Calculated properties

Crystal, Symmetry, Case, Theory, Result
Cd2TeSe, "P-4m2, #115", silver at the cadmium position (Ag_Cd), "the study of a defect (r2SCAN+rVV10, along one configuration coordinate)", FWHM of the defect emission band at room temperature 0.17 eV
MgBeSi2P4, "I-4, #82", cobalt at the silicon position (Co_Si), "the study of a defect (r2SCAN, along one configuration coordinate)", FWHM of the defect emission band at room temperature 0.24 eV; total Huang-Rhys (HR) factor of the defect centre 4.4